First-principles data

| crystal | space group | functional | result |
|---|---|---|---|
| SrY₂Pt₉ | R3̄m, no. 166 | r2SCAN meta-GGA | nearest neighbours (Pt–Pt) 2.66 Å; nearest neighbours (Y–Pt) 3.07 Å; nearest neighbours (Sr–Pt) 3.13 Å |
| C₂₀H₂₀N₂NiO₁₀ | P1̄, no. 2 | r2SCAN+rVV10 | nearest neighbours (H–O) 0.98 Å; nearest neighbours (N–H) 1.02 Å; nearest neighbours (H–C) 1.08 Å; nearest neighbours (C–O) 1.26 Å; nearest neighbours (C–C) 1.36 Å; nearest neighbours (N–C) 1.36 Å |
| BaYCuS₃ | P2₁/m, no. 11 | r2SCAN meta-GGA | nearest neighbours (Cu–S) 2.33 Å; nearest neighbours (Y–S) 2.70 Å; nearest neighbours (Ba–S) 3.17 Å |
| SrZrNi10 | Pmmm | r2SCAN meta-GGA | nearest neighbours (Ni–Ni) 2.34 Å; nearest neighbours (Zr–Ni) 2.66 Å; nearest neighbours (Sr–Ni) 2.88 Å |
| Ga2Te2Se | Cc | r2SCAN+rVV10 | nearest neighbours (Ga–Se) 2.35 Å; nearest neighbours (Ga–Te) 2.64 Å |
| Sc₂ZrN₂ | R3̄m, no. 166 | r2SCAN meta-GGA | nearest neighbours (Sc–N) 2.20 Å; nearest neighbours (Zr–N) 2.31 Å |
| W2Cr3Mn | R-3m | r2SCAN meta-GGA | nearest neighbours (Cr–Cr) 2.35 Å; nearest neighbours (Cr–Mn) 2.44 Å; nearest neighbours (W–Mn) 2.77 Å |
| Ca₂ZnBiSb | Cmc2₁, no. 36 | r2SCAN+rVV10 | nearest neighbours (Zn–Sb) 2.76 Å; nearest neighbours (Zn–Bi) 2.77 Å; nearest neighbours (Ca–Sb) 3.14 Å; nearest neighbours (Ca–Bi) 3.16 Å |